Calculated properties

When Li6C3Cl2 (P2_1/c) (temperature: 300) is calculated with HSE06, the lattice thermal conductivity along the most conductive direction at 300 K from the Boltzmann transport equation with HSE06 is 2.32 W/m-K, the directionally averaged lattice thermal conductivity κ_L of the isotopically pure crystal at 300 K from the HSE06 phonon BTE is 2.14 W/m-K, the τ_4ph⁻¹/τ_tot⁻¹ for heat-carrying phonons at T = 300 K (HSE06, Boltzmann equation) is 15.1 %, the phonon mean free path at 50% cumulative lattice thermal conductivity at 300 K (BTE, HSE06) is 13.4 nm, the κ_L along a at 300 K (HSE06, BTE) is 2.09 W/m-K and the HSE06-BTE κ_l ∥ b at 300 K is 2.32 W/m-K.